Simulation summary

When C$_{8}$H$_{12}$CdN$_{8}$O$_{4}$ (P2$_{1}$/c, no. 14) is calculated with r2SCAN+rVV10, the ΔE$_{f}$ is -0.30 eV/atom.

When BaAg$_{3}$As$_{2}$ (C2/m, no. 12) is calculated with r2SCAN, the bare conduction-electron plasma energy E$_{p}$ is 2.22 eV, the minimum unscreened ħω_p over polarizations is 1.24 eV, the lowest plasmon frequency is 11.70 eV, the solar absorptance α$_{s}$ (opaque) is 59 %, the T$_{lum}$ (film thickness 10 nm) is 30 % and the width of the hyperbolic frequency range is 0.00 eV.